Computed values

Compound	Method	Work of separation W_sep [J/m²]	Shortest nearest-neighbor distance across the interface [Å]	Contact potential difference V_CPD [eV]
A15 W(111)/Y2C(0001) interface	r2SCAN+rVV10	3.32	3.14	0.466